We ran PBE+U on orthorhombic perovskite terbium cobaltite and found that its volume of the conventional unit cell is 211.0 Å³ and its number of formula units Z is 4.
We ran HISS on RuO2 (P42/mnm) and found that its volume of the conventional unit cell (Z = 2) is 60.92 Å³ and its volume per atom is 10.15 Å³.
When Sc3PS3 (No. 47) is calculated with r2SCAN+rVV10, the volume of the conventional unit cell (Z = 1) is 141.9 Å³ and the volume per atom is 20.27 Å³.
When Sc9Pb2N6S2 (No. 164) is calculated with PBEsol, the volume of the conventional unit cell (19 atoms) is 276.3 Å³.